ordered Cd₀.₅Zn₀.₅Te [P-4m2], Cd 3d5/2 photoelectron line by HSE -> binding energy E_B (E_VBM = 0) 402.24 eV
chalcopyrite silver aluminum diselenide [I-42d], Al 2p photoelectron line, reference: aluminium, in space group 225 by r²SCAN -> binding energy E_B (E_VBM = 0) 73.44 eV, XPS chemical shift 0.74 eV, initial-state shift -0.16 eV, relaxation contribution to the binding energy shift 0.89 eV
olivine manganic phosphate, O 1s photoelectron line by r²SCAN+U -> binding energy E_B (E_VBM = 0) 529.42 eV
BGO (BGO), O 1s photoelectron line, reference: IrO2, in space group 136 by r²SCAN -> binding energy E_B (E_VBM = 0) 528.48 eV, XPS chemical shift -1.52 eV, initial-state shift -3.03 eV, relaxation contribution to the binding energy shift 1.52 eV
AlPd₂Hf₂Sb [I-42d], Pd 3d photoelectron line, reference: palladium, in space group 225 by r²SCAN -> binding energy E_B (E_VBM = 0) 337.48 eV, XPS chemical shift 2.40 eV, initial-state shift 1.48 eV, relaxation contribution to the binding energy shift 0.92 eV
YAP (yttrium monoaluminate), O 1s photoelectron line, reference: IrO2, in space group 136 by r²SCAN -> binding energy E_B (E_VBM = 0) 528.07 eV, XPS chemical shift -1.93 eV, initial-state shift -4.05 eV, relaxation contribution to the binding energy shift 2.13 eV
orthorhombic lanthanum titanium trioxide [Pnma], O 1s photoelectron line by HSE -> binding energy E_B (E_VBM = 0) 529.33 eV
α-CaAlF5 [C2/c], Al 2p core level, reference: aluminium, in space group 225 by r²SCAN -> binding energy E_B (E_VBM = 0) 71.92 eV, XPS chemical shift -0.78 eV, initial-state shift -4.36 eV, relaxation contribution to the binding energy shift 3.58 eV
ordered ZnSe₀.₇₅S₀.₂₅ [P-43m], Se 3d photoelectron line, reference: 2H-NbSe2, in space group 194 by r²SCAN -> binding energy E_B (E_VBM = 0) 53.39 eV, XPS chemical shift 0.29 eV, initial-state shift -0.53 eV, relaxation contribution to the binding energy shift 0.82 eV
ordered Ga₀.₂₅Al₀.₇₅As [P-43m], Al 2p photoelectron line, reference: aluminium, in space group 225 by r²SCAN -> binding energy E_B (E_VBM = 0) 72.70 eV, XPS chemical shift 0.00 eV, initial-state shift -0.63 eV, relaxation contribution to the binding energy shift 0.62 eV
orthorhombic perovskite GaYO₃, Y 3d photoelectron line, reference: yttrium, in space group 194 by r²SCAN -> binding energy E_B (E_VBM = 0) 154.87 eV, XPS chemical shift -0.93 eV, initial-state shift -3.27 eV, relaxation contribution to the binding energy shift 2.34 eV
Gd₂Ti₂O₇ (gadolinium titanate) [Fd-3m], O 1s photoelectron line, reference: IrO2, in space group 136 by r²SCAN -> binding energy E_B (E_VBM = 0) 527.68 eV, XPS chemical shift -2.32 eV, initial-state shift -3.46 eV, relaxation contribution to the binding energy shift 1.14 eV
BaTi₄O₉ (BT4) [Pmmn], O 1s photoelectron line, reference: IrO2, in space group 136 by r²SCAN -> binding energy E_B (E_VBM = 0) 527.61 eV, XPS chemical shift -2.39 eV, initial-state shift -3.54 eV, relaxation contribution to the binding energy shift 1.16 eV